Computed values

At the PET-OMat-S (machine-learned potential) level, monoclinic yttrium scandium aluminum nitride (YSc<sub>2</sub>AlN<sub>4</sub>) (C2/m, no. 12) shows a cell volume (16 atoms) of 187.4 Å³.

According to r2SCAN meta-GGA, cubic intermetallic Ir<sub>8</sub>ZnAl<sub>7</sub> (Pm-3m, no. 221) has a cell volume of 214.2 Å³ and a number of atoms in the cell of 16.

According to r2SCAN meta-GGA, orthorhombic intermetallic TiFe<sub>14</sub>Al (Cmmm, no. 65) has a unit cell volume of 384.3 Å³ and a number of atoms in the cell of 32.

According to DFT (PBEsol), orthorhombic iron bismuth iodide (FeBiI) (Pmn2<sub>1</sub>, no. 31) has a unit cell volume (6 atoms) of 142.2 Å³.

According to DFT (PBEsol), rhombohedral Pb<sub>3</sub>Hg<sub>2</sub>SSe<sub>4</sub> (R3m, no. 160) has a cell volume (hexagonal axes, 30 atoms) of 765.4 Å³.

At the r2SCAN meta-GGA level, tetragonal palladium gold sulfide (Pd<sub>3</sub>AuS<sub>4</sub>) (P4<sub>2</sub>/m, no. 84) shows a unit cell volume (Z = 2) of 287.0 Å³.

According to DFT (PBEsol), K4ZnAs2 (R-3m) has a unit cell volume (hexagonal axes, 21 atoms) of 748.5 Å³.

According to DFT (PBEsol), hexagonal Mo<sub>4</sub>GeC<sub>2</sub>P (P-6m2, no. 187) has a conventional cell volume (Z = 1) of 101.9 Å³ and a volume per atom of 12.74 Å³.